1. Y5Mg2Fe2 (Cmce): r2SCAN shortest Fe–Fe distance 2.18 Å, distance between the nearest yttrium and iron atoms 2.96 Å, distance between the nearest yttrium and magnesium atoms 3.30 Å